Task: estimate the r²SCAN result for PdCuP (space group F-43m).
Answer: states at the Fermi level per eV per atom of its element (Pd 4d) 0.44, states at the Fermi level per eV per atom of its element (Cu 3d) 0.19 and states at the Fermi level per eV per atom of its element (P 3p) 0.59

Q: What does r²SCAN give for SnP2O6 (tin(II) metaphosphate) (space group Cc)?
A: The vibrational free energy (50 K) is 91 meV/atom, the vibrational free energy (100 K) is 89 meV/atom, the vibrational free energy (200 K) is 78 meV/atom, the vibrational free energy (298 K) is 61 meV/atom, the vibrational free energy (600 K) is -23 meV/atom and the vibrational free energy (1000 K) is -186 meV/atom.

Task: estimate the r²SCAN result for Ca3Ag2Zn9 (space group Immm).
Answer: reflectance (450 nm) 65 %, reflectance (550 nm) 71 %, reflectance (633 nm) 76 % and reflectance (650 nm) 76 %

Q: What does r²SCAN give for FePd3Pt4 (space group I4/mmm)?
A: The interband ε2 (3 eV) is 12 and the interband ε2 (5 eV) is 4.6.

Q: What does r2SCAN shifted to the HSE06 gap give for Lu3AlO6 (space group Cmc2_1)?
A: The refractive index at 589 nm (along a) is 1.94, the refractive index at 589 nm (along b) is 1.92 and the refractive index at 589 nm (along c) is 1.94.

Task: estimate the r2SCAN shifted to the HSE06 gap result for Tl2Cu2ZrS4 (space group C2/m).
Answer: calculated onset above band gap 0.09 eV, onset of direct absorption at 10 per μm 2.46 eV, direct absorption at 589 nm 3.3 per μm and efficiency of an ideal solar cell 0.5 μm thick by direct absorption 26.6 %

Task: estimate the r²SCAN result for Ac(CN2)F (space group Cmcm).
Answer: mean electron effective mass 0.83 electron masses

Q: What does r2SCAN+rVV10 give for F-43m BP(110) on F-43m AlP(110)?
A: The work of separation is 1.84 J/m², the shortest distance across is 1.96 Å and the interface dipole is 0.90 eV.

Task: estimate the r²SCAN result for MnGaB (space group P2/c).
Answer: formation energy -0.27 eV per atom

Task: estimate the r2SCAN with spin–orbit coupling result for conduction-band electrons in SrGe4O9 (space group P321).
Answer: highest power factor over relaxation time (300 K) 2.6 ×10¹⁰ W/(m K² s), highest power factor over relaxation time (600 K) 7.0 ×10¹⁰ W/(m K² s) and highest power factor over relaxation time (900 K) 13 ×10¹⁰ W/(m K² s)

Task: estimate the r²SCAN result for the CaLaZn10 (11-23) surface (space group P6/mmm).
Answer: surface energy 1.13 J/m²

Task: estimate the GGA-PBEsol result for Na2GeMoN4 (space group I-4) (-0.8% uniaxial strain along [001]) (remark: without LO-TO splitting).
Answer: highest zone-center phonon frequency 960 cm⁻¹